Calculated properties

r2SCAN run on tetragonal Sc4Pb2C (scandium lead carbide) [I4/mmm] finished: cell volume (Z = 2) = 302.3 Å³
r2SCAN run on Ba9Nb2O(CN2)N8 [P-1] finished: cell volume (46 atoms) = 946.7 Å³
r2SCAN run on orthorhombic UNiGe (uranium nickel germanide) [Pnma] finished: cell volume (12 atoms) = 214.9 Å³
BEEF-vdW run on rhombohedral Mg2Hg2SSe3 [R3m] finished: cell volume (hexagonal axes, 24 atoms) = 680.8 Å³
PBEsol run on tetragonal CsRbCd2P2 (cesium rubidium cadmium phosphide) [P4mm] finished: cell volume = 166.9 Å³, number of formula units Z = 1
r2SCAN run on Tb2NiN2 [I4/mmm] finished: cell volume = 144.1 Å³, number of atoms in the cell = 10
MACE-MPA-0 (machine-learned potential) run on rhombohedral KTlPb2Br6 (potassium thallium lead bromide) [R3] finished: cell volume (hexagonal axes, 30 atoms) = 1207 Å³
AM05 run on tetragonal Ba2TiNbO6 (barium titanium niobium oxide) [P4/mmm] finished: cell volume = 131.7 Å³, number of formula units Z = 1
vdW-DF3-opt1 run on tetragonal CdZn3Te4 (cadmium zinc telluride) [I-42m] finished: cell volume = 469.0 Å³, number of formula units Z = 2
r2SCAN run on trigonal BaPuPt2As2 (barium plutonium platinum arsenide) [P-3m1] finished: cell volume (Z = 1) = 140.1 Å³
HSE06 run on orthorhombic HfZr2Au2NiAl3 [Amm2] finished: cell volume = 315.1 Å³, number of atoms in the cell = 18
HSE06 run on Ba3In2As4 [C2/m] finished: cell volume (Z = 2) = 572.7 Å³
PET-OMAD-S (machine-learned potential) run on hexagonal TiTaAlC (titanium tantalum aluminum carbide) [P-6m2] finished: cell volume (Z = 2) = 110.6 Å³
PBEsol run on monoclinic In4GaAlN6 (indium gallium aluminum nitride) [Cm] finished: cell volume (24 atoms) = 328.9 Å³, volume per atom = 13.70 Å³
PET-OMAD-S (machine-learned potential) run on cubic intermetallic TiFeCoIn [F-43m] finished: cell volume = 213.1 Å³, number of atoms in the cell = 16
r2SCAN run on orthorhombic Sc2Nb3Si4 (scandium niobium silicide) [Cmcm] finished: cell volume = 593.6 Å³, number of atoms in the cell = 36
PBEsol run on YZr6NbN8 [Fm-3m] finished: cell volume (Z = 4) = 757.8 Å³, volume per atom = 11.84 Å³
r2SCAN run on tetragonal intermetallic YHfPt6 [P4/mmm] finished: cell volume = 133.2 Å³, number of atoms in the cell = 8
r2SCAN run on LaRh2GaAs [P4/nmm] finished: cell volume = 185.2 Å³, number of formula units Z = 2
PET-OMAD-S (machine-learned potential) run on cubic double perovskite Sr2AlTaO6 finished: cell volume = 469.3 Å³, number of formula units Z = 4
MACE-MPA-0 (machine-learned potential) run on tetragonal K2CdGeO4 [I-4] finished: cell volume (16 atoms) = 284.3 Å³, volume per atom = 17.77 Å³
r2SCAN run on triclinic CaTh4(AsO4)6 [P1] finished: cell volume = 533.8 Å³, number of atoms in the cell = 35, volume per atom = 15.25 Å³
PET-OMat-S (machine-learned potential) run on spinel ZnCr2S4 [Fd-3m] finished: cell volume (Z = 8) = 1011 Å³
LDA run on monoclinic Rb3TaNb2O9 (rubidium tantalum niobium oxide) [Cm] finished: cell volume = 384.9 Å³, number of atoms in the cell = 30
PBEsol run on monoclinic Pd2CoCuO4 (palladium cobalt copper oxide) [P2/m] (remark: doubtful) finished: cell volume = 84.26 Å³, number of atoms in the cell = 8
PBEsol run on monoclinic ZrTiNb2N2 (zirconium titanium niobium nitride) [Pm] finished: cell volume = 80.56 Å³, number of atoms in the cell = 6, volume per atom = 13.43 Å³
PBEsol run on cubic BiRuO3 (bismuth ruthenium oxide) [Pm-3m] finished: cell volume (Z = 1) = 60.32 Å³
LDA run on rhombohedral Ti2GaC (titanium gallium carbide) [R3m] finished: cell volume (hexagonal axes, Z = 3) = 155.9 Å³
r2SCAN+rVV10 run on hexagonal SnF3 (tin fluoride) [P6/mmm] finished: cell volume (Z = 3) = 254.6 Å³
HSE12s run on rhombohedral InGaO2 (indium gallium oxide) [R-3m] finished: cell volume (hexagonal axes) = 149.0 Å³, number of atoms in the cell = 12
PBEsol run on LuYTa2O8 [C2] finished: cell volume (Z = 2) = 285.3 Å³
PBEsol run on tetragonal K2MgH4 (potassium magnesium hydride) [I4/mmm] finished: cell volume = 213.6 Å³, number of atoms in the cell = 14